Simulation summary

Calculations on Ta5Cu in P2/m with HSE06 yield a unit cell volume of 103.1 Å³ and a number of formula units Z of 1.

Calculations on Y3SnGe3 in No. 63 with PET-MAD-S 1.6 (machine-learned potential) yield a conventional cell volume of 652.0 Å³ and a number of formula units Z of 4.

Calculations on Pb8SSe3Te4 in R-3m with GAM yield a cell volume V (hexagonal axes) of 1679 Å³, a number of formula units Z of 3 and a volume per atom of 34.97 Å³.

Calculations on ScHfN2 in R-3m with PBEsol yield a conventional cell volume (hexagonal axes) of 135.0 Å³ and a number of formula units Z of 3.

With MACE-MPA-0 (machine-learned potential), we obtain for TaNiAl2 in No. 119 a unit cell volume of 118.0 Å³, a number of atoms in the cell of 8 and a volume per atom of 14.76 Å³.

Calculations on NbWTi2O8 in No. 8 with CHGNet 0.3.0 (machine-learned potential) yield a volume of the unit cell (24 atoms) of 323.9 Å³ and a volume per atom of 13.50 Å³.

Calculations on WCu in No. 129 with r2SCAN yield a cell volume of 56.22 Å³, a number of formula units Z of 2 and a volume per atom of 14.06 Å³.

Calculations on chalcopyrite copper indium disulfide with N12 yield a unit cell volume (Z = 4) of 332.6 Å³.

With r2SCAN, we obtain for AlVO4-type aluminium orthophosphate a conventional cell volume of 367.6 Å³ and a number of atoms in the cell of 36.

Calculations on La2RuPd in No. 38 with HISS yield a conventional cell volume of 197.5 Å³ and a number of atoms in the cell of 8.

Calculations on Cs2Ag3CrO4 in No. 72 with PBE+U yield a volume of the unit cell (Z = 4) of 869.6 Å³.

With rVV10+SOC, we obtain for SiGe in No. 156 a conventional cell volume of 222.4 Å³ and a number of formula units Z of 5.

With PBE, we obtain for HfTaCN in No. 156 a unit cell volume of 45.98 Å³ and a number of atoms in the cell of 4.

With r²SCAN+rVV10, we obtain for Rb2ZnBiH in No. 11 a volume of the conventional unit cell (10 atoms) of 326.1 Å³.

With PBEsol, we obtain for BaSr3Li4Sb4 in No. 12 a unit cell volume of 671.7 Å³ and a number of atoms in the cell of 24.

With PBEsol, we obtain for ZrCo2BSi in I4mm a cell volume V of 115.5 Å³ and a number of atoms in the cell of 10.

With PET-OMAD-S (machine-learned potential), we obtain for Ag2Ge2O3 in No. 166 a volume of the unit cell (hexagonal axes) of 297.7 Å³ and a number of atoms in the cell of 21.

Calculations on SrLaNiO4 in No. 107 with r²SCAN+rVV10 yield a volume of the conventional unit cell of 178.8 Å³ and a number of atoms in the cell of 14.

With r²SCANh, we obtain for SrPtGeSb2 in No. 107 a conventional cell volume of 244.9 Å³ and a number of atoms in the cell of 10.

With rev-vdW-DF2, we obtain for ZrTi2S3Se3 in No. 8 a unit-cell volume of 386.8 Å³, a number of atoms in the cell of 18 and a volume per atom of 21.49 Å³.

With PBEsol, we obtain for Nb3Al3Si2C4 in No. 164 a cell volume of 146.9 Å³, a number of atoms in the cell of 12 and a volume per atom of 12.24 Å³.

Calculations on Mg3GeS2Se2 in No. 65 with PET-OMat-S (machine-learned potential) yield a volume of the conventional unit cell of 321.5 Å³ and a number of formula units Z of 2.

With r²SCAN+rVV10, we obtain for V3InSb5 in P6/mmm a volume of the conventional unit cell of 217.9 Å³ and a number of formula units Z of 1.

With r2SCAN, we obtain for NiRh2Pt6 in C2/m a unit cell volume of 262.4 Å³ and a number of formula units Z of 2.

Calculations on TiV3NiZn in No. 139 with HSEsol yield a volume of the unit cell of 310.8 Å³, a number of atoms in the cell of 24 and a volume per atom of 12.95 Å³.

With PBEsol, we obtain for Na2LiPSe4 in I-4 a cell volume of 386.3 Å³ and a number of atoms in the cell of 16.

Calculations on MnPt5Fe2 in No. 139 with BEEF-vdW (remark: not the ground state) yield a unit cell volume (Z = 2) of 240.0 Å³.

Calculations on CoAl2 in P-3m1 with EAM (force field) (remark: doubtful: it relaxed to a cell whose proportions differ from the given one's by over 8%) yield a volume of the conventional unit cell of 43.86 Å³, a number of atoms in the cell of 3 and a volume per atom of 14.62 Å³.

Calculations on SnWS4 in No. 10 with rev-vdW-DF2 yield a cell volume V of 126.3 Å³ and a number of atoms in the cell of 6.

With r²SCAN+rVV10, we obtain for BaAg3Te3 in No. 71 a unit cell volume (Z = 4) of 837.2 Å³.

With PET-OMat-S (machine-learned potential), we obtain for Cd2Hg2SSeTe2 in Pmm2 a unit cell volume of 259.3 Å³, a number of atoms in the cell of 8 and a volume per atom of 32.41 Å³.

Calculations on Ba2B6O9(OH)4 in No. 4 with r2SCAN yield a unit cell volume (50 atoms) of 496.5 Å³ and a volume per atom of 9.930 Å³.